Simulation summary

At the r2SCAN+rVV10 level, monoclinic Sn2P2Se6 in P2_1/c, No. 14 shows an average Bader volume of Sn of 24.2 Å^3, an average Bader volume of P of 14.7 Å^3 and an average Bader volume of Se of 30.1 Å^3.
According to r²SCAN, Y2ScMg6 in P6/mmm has an average Bader volume of Y of 25.1 Å^3, an average Bader volume of Sc of 23.5 Å^3 and an average Bader volume of Mg of 20.1 Å^3.
According to r²SCAN, triclinic Gd2W4O15 in P-1, No. 2 has an average Bader volume of Gd of 14.5 Å^3, an average Bader volume of W of 10.7 Å^3 and an average Bader volume of O of 15.8 Å^3.
According to r²SCAN, monoclinic Zr2Pd4Au3 in C2/m, No. 12 has an average Bader volume of Zr of 12.7 Å^3, an average Bader volume of Pd of 17.1 Å^3 and an average Bader volume of Au of 19.3 Å^3.
According to r²SCAN, orthorhombic La2CoC4 in Ibam, No. 72 has an average Bader volume of La of 20.6 Å^3, an average Bader volume of Co of 12.3 Å^3 and an average Bader volume of C of 13.1 Å^3.
According to r2SCAN+rVV10, monoclinic CaH4I2O10·4H2O in C2/c, No. 15 has an average Bader volume of Ca of 11.6 Å^3, an average Bader volume of H of 1.7 Å^3, an average Bader volume of I of 8.8 Å^3 and an average Bader volume of O of 15.4 Å^3.
At the r2SCAN+U level, triclinic Tl2HgPu3O12 in P-1, No. 2 shows an average Bader volume of Tl of 33.7 Å^3, an average Bader volume of Hg of 20.4 Å^3, an average Bader volume of Pu of 13.6 Å^3 and an average Bader volume of O of 15.6 Å^3.
At the r²SCAN level, tetragonal Na4PdPtH4 in P4/mmm, No. 123 shows an average Bader volume of Na of 9.4 Å^3, an average Bader volume of Pd of 27.4 Å^3, an average Bader volume of Pt of 28.6 Å^3 and an average Bader volume of H of 12.0 Å^3.
According to r²SCAN, monoclinic CaB2O4 in Cc, No. 9 has an average Bader volume of Ca of 12.4 Å^3, an average Bader volume of B of 1.3 Å^3 and an average Bader volume of O of 13.6 Å^3.
At the r2SCAN+U level, CaGa2VO6 in C2/c shows an average Bader volume of Ca of 12.4 Å^3, an average Bader volume of Ga of 8.1 Å^3, an average Bader volume of V of 8.9 Å^3 and an average Bader volume of O of 15.5 Å^3.
According to r2SCAN+U, triclinic Ba3Mo2O2(PO4)4 in P-1, No. 2 has an average Bader volume of Ba of 24.9 Å^3, an average Bader volume of Mo of 9.6 Å^3, an average Bader volume of P of 2.8 Å^3 and an average Bader volume of O of 15.9 Å^3.
According to r2SCAN+rVV10, triclinic La3CI5 in P-1, No. 2 has an average Bader volume of La of 23.8 Å^3, an average Bader volume of C of 16.4 Å^3 and an average Bader volume of I of 49.5 Å^3.